Simulation summary

[DFT (r2SCAN)] TiVB4 (P6/mmm), (10-12) surface (remark: on (10−12), O next to Ti, H to B and Ti): kinetic barrier to dissociation of surface-bound H2O with the r2SCAN meta-GGA = 0.56 eV, final-state energy for H2O dissociation onto adjacent sites (r2SCAN) = -1.14 eV, r2SCAN transition-state energy for H2O dissociation = -0.129 eV
[DFT (r2SCAN)] HfTa2C2 (Immm), (103) surface (remark: on (103), O nearest to Hf and Ta, H to Hf): kinetic barrier to dissociation of surface-bound H2O with the r2SCAN meta-GGA = 0.33 eV, r2SCAN transition-state energy for H2O dissociation = -0.416 eV